Formula & Symmetry & Functional & Result \\
\hline
LiSr2(CN2)I3 & Fd-3m & DFT (r2SCAN) & electron Frohlich coupling 3.25; electron polaron binding 87 meV; electron polaron mass 1.2 m_e; hole Frohlich coupling 5.60; mean longitudinal polar phonon 26 meV \\
RuVAs & F-43m & DFT (r2SCAN) & electron Frohlich coupling 0.222; electron polaron binding 9.2 meV; electron polaron mass 0.53 m_e; hole Frohlich coupling 0.269; hole polaron binding 11 meV; hole polaron mass 0.81 m_e \\
BaYAgO3 & P21/m & DFT (r2SCAN) & electron Frohlich coupling 2.36; electron polaron binding 122 meV; electron polaron mass 1.2 m_e; mean longitudinal polar phonon 50 meV \\
ordered Ga0.75Al0.25N & P-43m & DFT (r2SCAN) & electron Frohlich coupling 0.508; electron polaron binding 48 meV; electron polaron mass 0.25 m_e; hole Frohlich coupling 1.20; hole polaron binding 115 meV; hole polaron mass 1.6 m_e \\